DFT results

delta′-O3SiSr by r2SCAN => ω_max 1096 cm⁻¹, frequency of the uppermost LO branch as q → 0 1096 cm⁻¹, centroid of the phonon DOS 433 cm⁻¹, Debye temperature from the mean phonon frequency 830 K, largest gap in the vibrational density of states (VDOS) 123 cm⁻¹, ZPE 80.5 meV per atom
trigonal Te (P3_121), point defect F_Te by r²SCAN+rVV10 with HSE06 band edges => E_ZPL (electron capture, initial charge 0) 0.40 eV, structural relaxation energy after a defect of charge 0 captures an electron 0.18 eV, average phonon energy for electron capture in charge state 0 10 meV, lower limit of the Huang-Rhys parameter for electron capture at q = 0 17.5, configuration-coordinate crossing-point barrier for electron capture by the 0 charge state 0.07 eV
TiFe2Rh (F-43m) by r2SCAN => 3d-projected electron count per Ti site in the occupied bands 2.9, EF-referenced center of mass of the occupied Ti 3d partial DOS -2.60 eV, 3d-projected electron count per Fe site in the occupied bands 6.7, EF-referenced center of mass of the occupied Fe 3d partial DOS -2.79 eV, 4d-projected electron count per Rh site in the occupied bands 8.3, EF-referenced center of mass of the occupied Rh 4d partial DOS -3.64 eV
CrWO3 (P21/c) by r²SCAN+U => separation of the two highest valence bands in the VBM spin channel 0.00 eV
STeTi (P-3m1), -3% equibiaxial strain in (0001) by rVV10 (remark: without LO-TO splitting) => highest Γ-point phonon frequency 363 cm⁻¹
film of tetragonal TaO2 (101) on cubic ScPtSb (110) by r²SCAN+rVV10 => shortest interfacial contact distance 2.04 Å, dipole-induced potential shift at the interface 0.26 eV
KMnCr2O8 (P-1) by HSE06 => calculated band gap 2.59 eV
InNY2 (Cmcm) by r2SCAN => formation enthalpy -1.22 eV/atom